Computed values

compound  space group  theory  result
GdCsSe<sub>2</sub>  R-3m  r2SCAN+rVV10  unit-cell volume (hexagonal axes) 391.6 Å³; number of atoms in the cell 12; volume per atom 32.63 Å³
Ga<sub>2</sub>CuAgSe<sub>4</sub>  I-4  MS-PBEl  unit-cell volume (Z = 2) 379.3 Å³
NiCO3  R-3c  revPBE  unit-cell volume (hexagonal axes, 30 atoms) 286.5 Å³
Co<sub>5</sub>Ir<sub>2</sub>Ag<sub>3</sub>  P3m1  PBEsol  unit-cell volume (10 atoms) 131.4 Å³
Ga<sub>2</sub>MoTa<sub>2</sub>  P4/mbm  r²SCAN  unit-cell volume (Z = 2) 159.8 Å³; volume per atom 15.98 Å³
Zn<sub>2</sub>Li<sub>4</sub>SiGeO<sub>8</sub>  Pm  PBEsol  unit-cell volume (16 atoms) 166.6 Å³
molybdenum diboride  P6<sub>3</sub>/mmc  r²SCAN  unit-cell volume (Z = 2) 57.30 Å³
Rb2AuInI6  Fm-3m  LDA  unit-cell volume (40 atoms) 1536 Å³; volume per atom 38.39 Å³
HfNb2CN2  P3m1  r²SCAN  unit-cell volume 67.27 Å³; number of atoms in the cell 6; volume per atom 11.21 Å³
phosphoryl bromide  Aem2  PET-OMat-S+D3(BJ) (machine-learned potential)  unit-cell volume 603.0 Å³; number of formula units Z 4
Heusler Co2FeGe  Fm-3m  PBEsol  unit-cell volume 180.2 Å³; number of formula units Z 4
Ga<sub>3</sub>Ti<sub>2</sub>  P4/m  r²SCAN  unit-cell volume 154.8 Å³; number of atoms in the cell 10
ZrSi<sub>2</sub>N<sub>4</sub>  Pm  GFN1-xTB (tight binding)  unit-cell volume (Z = 2) 176.7 Å³
SnBaAs<sub>2</sub>O<sub>6</sub>  R-3m  PBEsol  unit-cell volume (hexagonal axes) 451.8 Å³; number of atoms in the cell 30
ScY<sub>2</sub>H<sub>3</sub>I<sub>6</sub>  Cm  r2SCAN+D3(BJ)  unit-cell volume 616.1 Å³; number of formula units Z 2; volume per atom 25.67 Å³
GaZn<sub>4</sub>Au<sub>3</sub>Sr<sub>2</sub>  P-4m2  r²SCAN  unit-cell volume 209.9 Å³; number of formula units Z 1; volume per atom 20.99 Å³
Bi<sub>2</sub>CdO<sub>4</sub>  C2/m  MACE-MPA-0 (machine-learned potential)  unit-cell volume 238.1 Å³; number of formula units Z 2
Tl2PtAs2S6  P-3  rev-vdW-DF2  unit-cell volume (Z = 1) 262.4 Å³
CuY<sub>2</sub>Lu  P4/mmm  SCAN  unit-cell volume (Z = 1) 103.0 Å³
BaSr3Co2Pd2N2  Fmmm  r²SCAN  unit-cell volume 833.9 Å³; number of formula units Z 4; volume per atom 20.85 Å³
ordered CdS<sub>0.5</sub>Se<sub>0.5</sub>  R-3m  PBE  unit-cell volume (hexagonal axes) 270.7 Å³; number of atoms in the cell 12
TiZrHfGeO<sub>8</sub>  I-4  PBE  unit-cell volume (Z = 2) 259.5 Å³
FeCaSi<sub>2</sub>O<sub>6</sub>  C2/c  rev-vdW-DF2  unit-cell volume (40 atoms) 446.8 Å³
RbKGa2F8  I-4  r²SCAN  unit-cell volume (24 atoms) 396.7 Å³; volume per atom 16.53 Å³